First-principles data

compound & symmetry & case & theory & remark & result \\
\hline
RbNdMo2O8 & Pbcn & interstitial O & r²SCAN with HSE06 band edges & - & emission width at 300 K (hole capture at charge -2) 0.63 eV \\
orthorhombic ZnGeN2 & Pna21 & N vacancy, site 4a at 0.1 0.14 0.39 & r²SCAN with HSE06 band edges & further charges may be stable & emission width at 300 K (hole capture at charge 0) 0.46 eV \\
cation-ordered rocksalt NbLi$_{3}$O$_{4}$ & - & Co dopant on a Li site ($\mathrm{Co_{Li}}$) & r²SCAN with HSE06 band edges & further charges may be stable & emission width at 300 K (hole capture at charge 0) 0.65 eV \\
TiO2-II & Pbcn & Cr on Ti's site & r²SCAN with HSE06 band edges & - & emission width at 300 K (electron capture at charge 0) 0.62 eV \\
ZnGa2S4 & P-42m & Li on Zn's site & r²SCAN with HSE06 band edges & further charges may be stable & emission width at 300 K (electron capture at charge 0) 0.47 eV \\
triclinic In$_{2}$O$_{5}$P & P$\bar{1}$ & C dopant on an O site ($\mathrm{C_{O}}$), site 2i at 0.21 0.18 0.71 & r²SCAN with HSE06 band edges & - & emission width at 300 K (hole capture at charge -2) 0.64 eV \\
Li5TaO5 & C2/m & interstitial Li & r²SCAN with HSE06 band edges & further charges may be stable & emission width at 300 K (hole capture at charge 0) 0.63 eV \\
B1 SrS & - & Na dopant on a Sr site ($\mathrm{Na_{Sr}}$) & r²SCAN+rVV10 with HSE06 band edges & further charges may be stable & emission width at 300 K (electron capture at charge 0) 0.39 eV \\
ZnGa4As4S & R3m & S vacancy & r²SCAN with HSE06 band edges & - & emission width at 300 K (electron capture at charge +2) 0.42 eV \\
type-II clathrate Ge & - & Ge vacancy ($\mathrm{V_{Ge}}$), site 8a at 0.12 0.12 0.12 & r²SCAN with HSE06 band edges & In silicon so small a cell misses the pairing of the vacancy's bonds, so +1 comes out stable, which it isn't, and in r2SCAN the levels were 0.4 eV off & emission width at 300 K (electron capture at charge +1) 0.29 eV \\
cubic MgEr$_{2}$Se$_{4}$ & Fd$\bar{3}$m & Zr dopant on an Er site ($\mathrm{Zr_{Er}}$) & r²SCAN+rVV10 with HSE06 band edges & further charges may be stable & emission width at 300 K (hole capture at charge 0) 0.31 eV \\
TiSi2O6 & C2/c & Al on Ti's site & r²SCAN with HSE06 band edges & - & emission width at 300 K (electron capture at charge 0) 0.82 eV \\